DFT results

Task: estimate the r2SCAN+rVV10 result for K2Bi8Se13 in C2/m.
Answer: energy above hull 0.0 meV/atom, cohesive energy 3.11 eV/atom, density 6.71 g/cm³ and formation energy with spin-orbit coupling -0.519 eV/atom

Q: What does hybrid DFT (HSE06) give for monoclinic Cu2Rb2Te4Th in C2/m, No. 12?
A: The theoretical band gap is 1.00 eV.

Q: What does DFT (r2SCAN) give for CaSc3Cu8 in P3m1?
A: The mean Bader charge (Ca) is 1.26 e, the mean Bader charge (Sc) is 1.48 e and the mean Bader charge (Cu) is -0.71 e.

Q: What does DFT (r2SCAN) give for orthorhombic ordered Hf0.2Zr0.8 in Imma, No. 74?
A: The interband ε2 (0.5 eV) is 80, the interband ε2 (0.75 eV) is 57, the interband ε2 (1 eV) is 36, the interband ε2 (1.25 eV) is 31, the interband ε2 (1.5 eV) is 30 and the interband ε2 (2 eV) is 23.

Q: What does hybrid DFT (HSE06) give for FeTaO4 in C2/m?
A: The theoretical band gap is 3.83 eV.

Q: What does DFT (r2SCAN) give for a (110)-cut slab of GeRu2Ti (approximately 8 Å thick, with Pb on the outermost Ge sites)?
A: The theoretical band gap is 0.00 eV.

Q: What does vdW-DF-C09 give for monoclinic Lu4N2S2Se in C2/m, No. 12 (remark: doubtful: it includes the strain energy of another functional's geometry)?
A: The formation energy is -2.12 eV per atom.

Task: estimate the WC result for cubic AlCo4Nb in F-43m, No. 216 ([001] axis strained uniaxially by -0.75%).
Answer: density of states within about 0.2 eV of the Fermi level 1.238 states/eV per atom

Task: estimate the DFT (r2SCAN) result for tetragonal Ca2Ir3PtSi4 in P-4m2, No. 115.
Answer: interband ε2 (3 eV) 10 and interband ε2 (5 eV) 6.1

Q: What does hybrid DFT (HSE06) give for orthorhombic As2BIn2Sb in Imm2, No. 44 ([100] axis strained uniaxially by +0.5%)?
A: The density of states within about 0.2 eV of the Fermi level is 0.044 states/eV per atom.

Q: What does r2SCAN+U give for tetragonal CaF8Li2Mo in I-4, No. 82?
A: The magnetisation is 0.18 T.

Q: What does hybrid DFT (HSE06) give for cubic F6HfNi (100) in Fm-3m, No. 225 (terminated by half a layer of F over NiHfF4, from the bulk band edges)?
A: The surface ionization energy is 9.96 eV.

Task: estimate the DFT (r2SCAN) result for orthorhombic Co2Ni3Pt3 in Pmmm, No. 47.
Answer: formation energy -0.11 eV per atom

Q: What does r2SCAN+U give for a neutral O vacancy in Li4Cr2Si3O10 in C2/c?
A: The change of the net moment by a vacancy is 0.00 μB.

Task: estimate the DFT (r2SCAN) result for Ti3FeCo2 in P-3m1.
Answer: elastic constant (C11) 270 GPa, elastic constant (C12) 91.1 GPa, elastic constant (C13) 94.7 GPa, elastic constant (C33) 266 GPa, elastic constant (C44) 93.2 GPa and elastic constant (C14) 5.9 GPa

Task: estimate the r2SCAN+rVV10 result for cubic sodium molybdate in Fd-3m, No. 227.
Answer: density 3.74 g/cm³, energy above competing phases -100 meV/atom and cohesive energy 5.07 eV/atom
In the lab, it shows a density of 3.6 g/cm³ (cubic, H1_1 type).